DFT results

Within r2SCAN+U, Cu2InCrO4 [P-3m1, No. 164] is found to have a bulk modulus of 155 GPa. Within DFT (r2SCAN), C28H22N8O6 [P-1, No. 2] is found to have a r2SCAN gap without the coupling of 3.05 eV. Within r2SCAN+rVV10 with HSE06 band edges, nickel incorporated on the germanium sublattice in γ-Sr2GeSe4 is found to have a zero phonon line (electron capture at charge 0) of 1.74 eV, a relaxation energy (electron capture at charge 0) of 0.48 eV, a mean phonon energy (electron capture at charge 0) of 16 meV, a lower bound on the Huang Rhys factor (electron capture at charge 0) of 29.4, a classical barrier to nonradiative capture (electron capture at charge 0) of 0.82 eV and an emission peak if radiative (electron capture at charge 0) of 1.26 eV. Cu3NbTe2Se2 [Cmm2, No. 35] was studied in DFT (r2SCAN) (remark: signs depend on the cell's orientation), where its second-harmonic coefficient (d31) equals 33.8 pm/V, its second-harmonic coefficient (d33) equals -20.7 pm/V and its second-harmonic coefficient (d32) equals -13.8 pm/V. ScPtSb(110) [F-43m]/HfPdSn(110) [F-43m] was studied in r2SCAN+rVV10 with HSE06 band edges, where its valence offset (film less substrate) equals 0.46 eV and its conduction offset (film less substrate) equals 0.66 eV. AgCoF6 [P-1, No. 2] was studied in r2SCAN+U+rVV10, where its electrons per atom (filled shells, Ag 4d) equals 8.9, its band centre from the valence band top (filled shells, Ag 4d) equals -3.42 eV, its electrons per atom (filled shells, Co 3d) equals 6.6, its band centre from the valence band top (filled shells, Co 3d) equals -4.65 eV, its electrons per atom (filled shells, F 2p) equals 5.6 and its band centre from the valence band top (filled shells, F 2p) equals -2.90 eV. Within DFT (r2SCAN), SrCaCdF6 [P-31c] is found to have an electron mass (in the ab plane) of 0.61 m_e and an electron mass (along c) of 0.64 m_e. Ag2CdSiTeS3 [Cm] (at 300 K) was studied in DFT (r2SCAN), where its median free path (heat carriers) equals 22 nm, its median speed (heat carriers) equals 1.5 km/s and its median lifetime (heat carriers) equals 13 ps. AgIn3P2Se2 [P-4m2, No. 115] was studied in DFT (PBEsol) (remark: without LO-TO splitting), where its top optical phonon equals 317 cm⁻¹. Within DFT (r2SCAN), NiPd5 [P4/mmm, No. 123] is found to have a log moment slope with log volume of 0.79 and a hydrostatic bulk modulus of 185 GPa. La12Zn5In [Immm, No. 71] was studied in DFT (r2SCAN), where its energy of formation equals -0.24 eV per atom. Within DFT (r2SCAN), AgCu2AsTe4 [I-42m] (+1.6% biaxial strain in the (001) plane) (remark: without LO-TO splitting) is found to have a top optical phonon of 195 cm⁻¹. CaHfSi2O7 [C2] was studied in r2SCAN shifted to the HSE06 gap, where its refractive index at long wavelengths equals 1.73, its electronic permittivity equals 2.98, its refractive index at 589 nm equals 1.74, its birefringence at long wavelengths equals 0.044, its birefringence at 589 nm equals 0.046 and its Abbe number equals 62. Within DFT (r2SCAN), RbMn(CN)3 [P2_1/c, No. 14] is found to have a gap slope with pressure of -130 meV/GPa, a calculated gap slope with log volume of 3.49 eV, a calculated least direct gap slope with log volume of 2.35 eV, a log moment slope with log volume of 0.22 and a hydrostatic bulk modulus of 26.8 GPa. Within phonons alone in r2SCAN, at 300 K, Mg2PbN [R-3m, No. 166] is found to have a mean free path of electrons at 300 K in r2SCAN of 5.7 nm. Within DFT (PBEsol), BaInBO3F2 [P6_3/m, No. 176] is found to have a lowest optical phonon at the zone centre (negative if imaginary) of 65.39 cm⁻¹, a mean electronic relative permittivity of 3.220, a long-wavelength refractive index (mean over directions) of 1.794 and a birefringence (extraordinary less ordinary index) of -0.089. Within r2SCAN+rVV10, BaGa2Te2Se2 [Cccm, No. 66] is found to have an elastic constant (C11) of 73.6 GPa, an elastic constant (C12) of 16.7 GPa, an elastic constant (C13) of 16.3 GPa, an elastic constant (C22) of 47.4 GPa, an elastic constant (C23) of 15.3 GPa and an elastic constant (C33) of 46.0 GPa. Within DFT (r2SCAN), BaIrO5 [P-1, No. 2] is found to have a volume of 13.8 Å³ per atom. Within DFT (r2SCAN), Mn2GaCr3Se8 [R-3m, No. 166] is found to have a vibrational free energy (50 K) of 31 meV/atom, a vibrational free energy (100 K) of 27 meV/atom, a vibrational free energy (200 K) of 9 meV/atom, a vibrational free energy (298 K) of -20 meV/atom, a vibrational free energy (600 K) of -153 meV/atom and a vibrational free energy (1000 K) of -388 meV/atom. Within DFT (r2SCAN), Ti3Co2Al3 [P-62m, No. 189] is found to have a nearest neighbours (Ti–Co) of 2.50 Å and a nearest neighbours (Co–Al) of 2.65 Å. Within DFT (r2SCAN), Sc5ZrPt6 [Immm, No. 71] is found to have a states at Fermi level with spin-orbit coupling of 0.65 per eV per atom and a cohesive energy with spin-orbit coupling of 5.94 eV/atom. Within DFT (r2SCAN), BaLaGa [P4/nmm] is found to have a mean Bader charge (Ba) of 1.02 e, a mean Bader charge (La) of 0.96 e and a mean Bader charge (Ga) of -1.99 e. Within DFT (r2SCAN), La2PtCu2 [C2/m, No. 12] is found to have a states at the Fermi level of 0.58 per eV per atom. Y3NiSn3Ge2 [P-62m] was studied in DFT (r2SCAN), where its field gradient Vzz (Y) equals -2.18 ×10²¹ V/m², its field gradient's asymmetry (Y) equals 0.87, its field gradient Vzz (Ni) equals -1.16 ×10²¹ V/m², its field gradient's asymmetry (Ni) equals 0.00, its quadrupole coupling size (Ni) equals 4.53 MHz and its highest NQR line (Ni) equals 2.27 MHz.